Computed values

HSE06+SOC run on BaP3 [P21/c], conduction electrons finished: Seebeck coefficient S at T = 300 K and doping concentration 1e+18 cm⁻³ = -647 μV K⁻¹, Seebeck coefficient S at T = 300 K and doping concentration 1e+19 cm⁻³ = -450 μV K⁻¹, Seebeck coefficient S at T = 300 K and doping concentration 1e+20 cm⁻³ = -258 μV K⁻¹, Seebeck coefficient S at T = 300 K and doping concentration 1e+21 cm⁻³ = -93 μV K⁻¹
HSE06+SOC run on Sn5TeS4 [C2/m] finished: Seebeck coefficient along the most conductive principal axis at 600 K without doping = 14 μV K⁻¹, Seebeck coefficient along the most conductive principal axis at 900 K without doping = 18 μV K⁻¹, thermopower S at 600 K (undoped, direction of second-highest electrical conductivity) = 26 μV K⁻¹, thermopower S at 900 K (undoped, direction of second-highest electrical conductivity) = 33 μV K⁻¹
r2SCAN+rVV10 with HSE06 band edges run on WMoSe4 [Cmm2], Se on the W site (remark: further charges may be stable) finished: ZPL (e⁻ capture at q = 0) = 0.77 eV, structural relaxation energy after a defect of charge 0 captures an electron = 0.14 eV, mean phonon energy ħω for electron capture at q = 0 = 14 meV, classical energy barrier to non-radiative electron capture by the defect in charge state 0 = 0.75 eV, emission peak energy for radiative electron capture in charge state 0 = 0.64 eV, photoluminescence linewidth at 300 K for recombination of a conduction-band electron with the defect in charge state 0 = 0.20 eV
r2SCAN+rVV10 run on PdAu2Bi4 [R-3m] finished: atomic volume = 25.7 Å³/atom